Calculated properties

RuCo₅Ni in #160; PBEsol; unit cell volume (hexagonal axes, 21 atoms): 229.8 Å³
TaSeS in Pm; r²SCAN+D3(BJ); unit cell volume: 247.6 Å³; number of atoms in the cell: 12
AgAuSnO₂ in #15; SevenNet-0 (machine-learned potential); unit cell volume: 338.6 Å³; number of atoms in the cell: 20
CdTaSbO₆ in #149; HSE06; unit cell volume: 116.4 Å³; number of formula units Z: 1